3C-CSi (F-43m) by GGA-PBE => calculated bandgap 1.37 eV [experiment: band gap 2.3 eV (3C, indirect)]
hexagonal GePdTi (P-62m) by r2SCAN meta-GGA => magnetic moment 0.00 μB per atom
CuInS4Sn thiospinel (Imma), temperature: 300 by self-consistent phonons (a learned potential corrected by r²SCAN, on DFT's structure as the potential relaxed it when warm) => minimum static SCPH frequency in the supercell at 300 K with a machine-learned potential corrected to r2SCAN 43 1/cm, SCPH static frequency of the lowest cell-doubling phonon at 300 K with an r2SCAN-corrected MLIP 43 1/cm, static ω(Γ) of the lowest optical branch at T = 300 K (SCPH, ML potential corrected to r2SCAN) 54 1/cm, lowest optical ω_static(Γ), if polar (SCPH, 300 K, r2SCAN-corrected MLP) 54 1/cm, anharmonicity measure σ at 300 K from SCPH with an r2SCAN-corrected potential 0.26, SCPH volume V at T = 300 K with an interatomic potential corrected to the r2SCAN level 21.04 Å^3/atom
Mn2ZnSb2 (P42/nmc) by r²SCAN+rVV10 => largest site-resolved magnetic moment 4.13 Bohr magnetons, magnetization 0.00 T, FM stabilisation energy against the most favourable competing order -300 meV per magnetic atom
hexagonal close-packed Mg by GGA-PBEsol => e-ph resistivity at 300 K (I ∥ ab) 4.020 micro-ohm cm, phonon resistivity ρph parallel to c at T = 300 K 3.460 micro-ohm cm, electron-phonon coupling parameter 0.242, electronic mean free path ℓ at 300 K 25.97 nm [experiment: resistivity 4.5 μΩ cm (hcp, in the basal plane, 293 K), resistivity 3.94 μΩ cm (single crystal, along c, 300 K), electron–phonon coupling constant 0.35 (empirical, from tunnelling, Tc and specific heat)]
tetragonal Cu2HgS2 (P-4m2) by r2SCAN meta-GGA => formation energy -0.14 eV per atom
rhombohedral RbSmTe2 (R-3m) by HSE06 hybrid DFT (remark: 4f levels left out) => calculated Eg (direct) 2.77 eV
trigonal F3Ni (P312) by r²SCAN+U => largest site-resolved magnetic moment 1.71 Bohr magnetons, magnetization 0.00 T, FM stabilisation energy against the most favourable competing order -5 meV per magnetic atom